DFT results

## Rb2KInBr6 (No. 14)
r2SCAN+rVV10 results
volume of the conventional unit cell: 704.4 Å³
number of atoms in the cell: 20

## Mg3Zn15Ge2F40 (P-1)
HSE06 results
volume of the unit cell: 718.8 Å³
number of formula units Z: 1

## copper
PBEsol results
unit cell volume: 45.37 Å³
number of atoms in the cell: 4
volume per atom: 11.34 Å³

## LiAcPuO6 (No. 149)
r2SCAN results
cell volume: 132.3 Å³
number of formula units Z: 1

## Ti4Cu5Ag (No. 65)
PBEsol results
unit-cell volume: 279.5 Å³
number of formula units Z: 2

## Ti2Ni4InGa (No. 123)
HSE06 results
remark: doubtful: it relaxed to a cell whose proportions differ from the given one's by over 8%
unit cell volume: 106.8 Å³
number of atoms in the cell: 8

## CuAgAl10 (No. 12)
PBEsol results
volume of the conventional unit cell (24 atoms): 377.5 Å³

## Be12SiB6 (Pmm2)
PBEsol results
cell volume V: 149.0 Å³
number of formula units Z: 1
volume per atom: 7.840 Å³

## BiGaN2 (No. 166)
r2SCAN results
cell volume (hexagonal axes): 156.1 Å³
number of formula units Z: 3
volume per atom: 13.00 Å³

## Cu2C3S3 (No. 2)
r2SCAN+rVV10 results
conventional cell volume: 229.4 Å³
number of formula units Z: 2

## GaPOSe2S (No. 1)
r2SCAN results
cell volume V (Z = 1): 138.4 Å³

## MgIrNiIn (No. 216)
LDA results
unit cell volume (Z = 4): 232.6 Å³

## MnP-type rhodium germanide
PBEsol results
volume of the unit cell: 119.4 Å³
number of atoms in the cell: 8

## V2W2B3C (No. 8)
PET-OMAD-S (machine-learned potential) results
volume of the conventional unit cell (Z = 2): 150.4 Å³
volume per atom: 9.397 Å³

## LaScCu2Ni2 (No. 164)
PET-OMat-S (machine-learned potential) results
cell volume V: 105.0 Å³
number of atoms in the cell: 6

## nadorite (PbSbO2Cl)
HSE06 results
volume of the unit cell (Z = 4): 381.0 Å³

## CaAgAs (P-6m2)
SCAN+rVV10 results
cell volume: 67.38 Å³
number of formula units Z: 1
volume per atom: 22.46 Å³

## Zr3Ni6Si5 (No. 59)
r2SCAN results
conventional cell volume (Z = 2): 376.6 Å³

## orthorhombic SiP (Cmc21)
HSE06 results
cell volume V (48 atoms): 1116 Å³
volume per atom: 23.25 Å³

## SnGe3 (No. 115)
PET-OMAD-S (machine-learned potential) results
cell volume: 102.5 Å³
number of formula units Z: 1

## SnZn2O3 (I4/mmm)
r2SCAN results
volume of the unit cell: 147.8 Å³
number of formula units Z: 2
volume per atom: 12.32 Å³

## Co3AgAl4 (No. 123)
AM05 results
unit cell volume (Z = 1): 99.20 Å³

## lead(II) fluoride (No. 225)
MACE-MPA-0 (machine-learned potential) results
unit cell volume (12 atoms): 217.2 Å³
volume per atom: 18.10 Å³

## Pb5C4Ge (R3m)
LDA results
volume of the conventional unit cell (hexagonal axes, 30 atoms): 591.8 Å³